Simulation summary

a-Si0.88Mg0.12O0.595N0.857 | r2SCAN with HSE06's shift (remark: a learned potential made the glass) | calculated Tauc gap 5.021 eV | refractive index at 633 nm 1.837